When NaFeH₃ in Pm3̄m is calculated with PBEsol, the total magnetic moment is 1.8 μB/formula unit.
When BaMn2BiAs in I4mm is calculated with optB86b-vdW+SOC (remark: not the ground state), the magnetic moment is 4.30 μB/formula unit.
We ran r²SCAN on Sr2HfNiO6 in P4/mmm and found that its total magnetic moment is 0.03 μB per formula unit.
We ran r²SCAN on Ba₄ZnNb₃O₁₂ in Im3̄m and found that its total magnetic moment is 0.99 μB/formula unit.